{"compound": "triclinic In₃GaTe₃S", "space_group": "P1, triclinic", "method": "DFT-LDA", "conventional cell volume [Å³]": 206.8, "number of formula units Z": 1, "volume per atom [Å³]": 25.85}
{"compound": "cubic TaIrSi", "space_group": "F4̄3m, cubic", "method": "PET-MAD-S 1.6 (machine-learned potential)", "conventional cell volume (Z = 4) [Å³]": 208.8}
{"compound": "tetragonal Nb₄Pb₄BiSb₃", "space_group": "I4mm, tetragonal", "method": "PET-OMat-S (machine-learned potential)", "conventional cell volume [Å³]": 578.7, "number of atoms in the cell": 24}
{"compound": "trigonal AgZn₂InSe₄", "space_group": "P3m1, trigonal", "method": "r2SCAN+rVV10", "conventional cell volume [Å³]": 361.1, "number of formula units Z": 2}